DFT results

Task: estimate the r²SCAN+U result for trirutile nickel tantalate.
Answer: specific heat capacity at 300 K 0.333 J/(g K)

Q: What does r²SCAN give for orthorhombic magnesium germanium nitride [No. 33]?
A: The specific heat capacity at 300 K is 0.551 J/(g K).

Q: What does r²SCAN give for 4H-germanium?
A: The specific heat capacity at 300 K is 0.319 J/(g K).